First-principles data

ZnHg$_{2}$SSe$_{2}$ in Cmc2$_{1}$, no. 36 was studied in N12, where its unit cell volume equals 615.2 Å³, its number of formula units Z equals 4 and its volume per atom equals 25.63 Å³.
Within DFT-PBEsol, V$_{3}$Rh$_{2}$Pt in P4/mmm, no. 123 is found to have a unit cell volume of 80.32 Å³ and a number of formula units Z of 1.
PuOF$_{2}$ in Cmc2$_{1}$, no. 36 was studied in r²SCAN+rVV10, where its unit cell volume equals 188.3 Å³ and its number of atoms in the cell equals 16.
CsSnCl$_{2}$Br perovskite in P4/mmm, no. 123 was studied in PET-OMat-S (machine-learned potential), where its unit cell volume equals 187.7 Å³, its number of formula units Z equals 1 and its volume per atom equals 37.55 Å³.
Within revPBE, TaMo in Cmmm, no. 65 is found to have a unit cell volume of 68.50 Å³ and a number of formula units Z of 2.
Ti$_{2}$GaN in R3m, no. 160 was studied in TM, where its unit cell volume (hexagonal axes) equals 154.0 Å³, its number of formula units Z equals 3 and its volume per atom equals 12.83 Å³.
IrO$_{2}$(NO$_{2}$)(NO$_{3}$) in P312, no. 149 was studied in r²SCAN+rVV10, where its unit cell volume (30 atoms) equals 371.1 Å³ and its volume per atom equals 12.37 Å³.
Hg$_{4}$S$_{2}$SeTe in Pmmm, no. 47 was studied in DFT-PBEsol (remark: doubtful), where its unit cell volume equals 182.8 Å³ and its number of formula units Z equals 1.
Within SevenNet-0 (machine-learned potential), Ca$_{2}$Au$_{2}$SeTeF$_{2}$ in P4mm, no. 99 is found to have a unit cell volume (Z = 1) of 161.7 Å³.
Within DFT-PBE, B₄Co₄Tm in P4₂/nmc is found to have a unit cell volume of 172.4 Å³ and a number of atoms in the cell of 18.
barium zincate in Cmcm, no. 63 was studied in hybrid DFT (HSE06), where its unit cell volume (Z = 4) equals 248.2 Å³ and its volume per atom equals 15.51 Å³.
Within PET-OMat-S (machine-learned potential), MgHgZnTe3 in Pmm2 is found to have a unit cell volume (12 atoms) of 402.5 Å³ and a volume per atom of 33.54 Å³.
Within DFT (r2SCAN), CaCuH2 in P4/mmm is found to have a unit cell volume (4 atoms) of 44.36 Å³.
yttrium tantalate in I$\bar{4}$m2, no. 119 was studied in DFT (LDA), where its unit cell volume (12 atoms) equals 171.7 Å³.
iron oxychloride in Pmmn, no. 59 was studied in PBE0, where its unit cell volume equals 110.6 Å³ and its number of formula units Z equals 2.
Within r²SCAN+U, NaFe$_{2}$Mo$_{3}$O$_{12}$ in P$\bar{1}$, no. 2 is found to have a unit cell volume of 524.5 Å³ and a number of formula units Z of 2.
Within DFT (r2SCAN), Ca3AuGa3Ge2 in P-62m is found to have a unit cell volume of 186.6 Å³ and a number of atoms in the cell of 9.
Within SevenNet-0 (machine-learned potential), Co3Fe in C2/m is found to have a unit cell volume of 88.51 Å³ and a number of formula units Z of 2.
Within optPBE-vdW, MnFe$_{3}$Al$_{4}$ in P4/mmm, no. 123 is found to have a unit cell volume (Z = 1) of 97.55 Å³.
Within DFT (r2SCAN), AcCdInO4 in C2/c is found to have a unit cell volume of 889.8 Å³ and a number of atoms in the cell of 56.
lithium nickel vanadate in P4$_{3}$22, no. 95 was studied in r²SCAN+U, where its unit cell volume (28 atoms) equals 275.2 Å³.
Within PET-OMAD-S (machine-learned potential), In$_{3}$AlP$_{4}$ in P3m1, no. 156 is found to have a unit cell volume (8 atoms) of 192.8 Å³.
Within r²SCAN+rVV10, Rb2PuSnSe4 in P2/m is found to have a unit cell volume of 249.5 Å³ and a number of formula units Z of 1.
Within r²SCAN+rVV10, LiHoO$_{2}$ in P2$_{1}$/c, no. 14 is found to have a unit cell volume of 200.8 Å³, a number of formula units Z of 4 and a volume per atom of 12.55 Å³.